compound, symmetry, theory, remark, result
RhZn₂Al, "I4̄m2, tetragonal", PBEsol, -, unit cell volume 108.0 Å³; number of formula units Z 2
Rb₂ZrCl₆ (rubidium hexachlorozirconate), "P3̄m1, trigonal", r2SCAN-L, -, unit cell volume 252.3 Å³; number of atoms in the cell 9
CsK₂Br₃, "I4/mmm, tetragonal", PET-OMat-S (machine-learned potential), -, unit cell volume (Z = 2) 512.6 Å³
Mg₂HgZn₅Se₈, "P3m1, trigonal", PBEsol, -, unit cell volume 384.4 Å³; number of atoms in the cell 16; volume per atom 24.02 Å³
Ti₄C₃, "C2/m, monoclinic", PET-MAD-S 1.6 (machine-learned potential), -, unit cell volume 162.7 Å³; number of atoms in the cell 14
CsAu2Zn, R-3m, r2SCAN, -, unit cell volume (hexagonal axes) 355.4 Å³; number of atoms in the cell 12
VW₂SiGe₅, "Cm, monoclinic", PET-MAD-S 1.6 (machine-learned potential), -, unit cell volume 261.3 Å³; number of formula units Z 2
Hg₂SSe, "P3m1, trigonal", PBEsol, doubtful, unit cell volume (8 atoms) 218.0 Å³
Ca₂PdSb, "Fm3̄m, cubic", r2SCAN+rVV10, -, unit cell volume (16 atoms) 388.2 Å³; volume per atom 24.26 Å³
L12 AuPd₃, "Pm3̄m, cubic", PBEsol, -, unit cell volume (4 atoms) 60.46 Å³
Sr₂CaPd₆PtB₂, "R3̄m, rhombohedral", r2SCAN, -, unit cell volume (hexagonal axes) 618.5 Å³; number of formula units Z 3; volume per atom 17.18 Å³
La6Rh2Sn, C2/m, r2SCAN, -, unit cell volume 532.8 Å³; number of atoms in the cell 18; volume per atom 29.60 Å³
HfTiO₄ (hafnium titanate), "I4₁md, tetragonal", PBE, -, unit cell volume 280.7 Å³; number of atoms in the cell 24
rock salt zirconium carbide, "Fm3̄m, cubic", r2SCAN, -, unit cell volume (Z = 4) 104.6 Å³
V₄C, "I4₁/amd, tetragonal", SOGGA, -, unit cell volume 230.5 Å³; number of formula units Z 4; volume per atom 11.52 Å³
Ba₂Au₅Ge, "Imm2, orthorhombic", r2SCAN, -, unit cell volume (16 atoms) 439.5 Å³
Mn4OS3, R3m, PBE, -, "unit cell volume (hexagonal axes, 24 atoms) 475.9 Å³"
CsZnInP₂, "C2/m, monoclinic", r2SCAN, -, unit cell volume (Z = 4) 569.5 Å³
Hf₂ZrO₆, "P4₂/mnm, tetragonal", PBE, -, unit cell volume 232.7 Å³; number of atoms in the cell 18; volume per atom 12.93 Å³
La₃GaP₄, "P3m1, trigonal", r2SCAN+rVV10, -, unit cell volume (80 atoms) 2073 Å³
BaSeS₂, "P4̄2₁m, tetragonal", r2SCAN+rVV10, -, unit cell volume (Z = 2) 203.2 Å³; volume per atom 25.40 Å³
ZrTi₄N₅, "Immm, orthorhombic", GFN1-xTB (tight binding), -, unit cell volume 187.0 Å³; number of atoms in the cell 20; volume per atom 9.351 Å³
Bi₇SbTe₁₂, "Pm, monoclinic", r2SCAN+D3(BJ), -, unit cell volume 697.5 Å³; number of atoms in the cell 20
Au₈In₂SnPbSb₄, "Cmmm, orthorhombic", HSE06, -, unit cell volume (32 atoms) 749.8 Å³